Crystal & Symmetry & Theory & Result \\
\hline
LuAlTa2O8 & Imm2 & DFT (r2SCAN) & unit-cell volume 276.8 Å³; number of formula units Z 2; volume per atom 11.53 Å³ \\
BaSrSb4 & Pm, #6 & r2SCAN+rVV10 & unit-cell volume 201.4 Å³; number of formula units Z 1 \\
PbAl2O4 & Ama2, #40 & DFT-PBEsol & unit-cell volume (28 atoms) 397.2 Å³; volume per atom 14.19 Å³ \\
CdHgZnS3 & P3m1, #156 & DFT-PBEsol & unit-cell volume 138.5 Å³; number of atoms in the cell 6 \\
Sc10Sb3As5Te2 & Amm2 & MACE-MPA-0 (machine-learned potential) & unit-cell volume 929.4 Å³; number of formula units Z 2 \\
Mg8ThSi7F48 & R-3, #148 & DFT (r2SCAN) & unit-cell volume (hexagonal axes, Z = 3) 2250 Å³ \\
Tl2CoSiO4 & Pc, #7 & PBE+U & unit-cell volume 253.4 Å³; number of formula units Z 2 \\
Nb2Co2In & P4/mbm, #127 & MACE-MPA-0 (machine-learned potential) & unit-cell volume (Z = 2) 154.1 Å³ \\
GeSiO4 & I-4, #82 & hybrid DFT (HSE06) & unit-cell volume 188.9 Å³; number of formula units Z 2; volume per atom 15.74 Å³ \\
Zr2Ti2BiSb & I4mm, #107 & PET-MAD-S 1.6 (machine-learned potential) & unit-cell volume 255.1 Å³; number of formula units Z 2 \\
IrCuAl3 & P3m1, #156 & DFT (r2SCAN) & unit-cell volume 76.21 Å³; number of formula units Z 1 \\
delta′-LiAl3 & Pm-3m, #221 & DFT-PBEsol & unit-cell volume 64.07 Å³; number of atoms in the cell 4 \\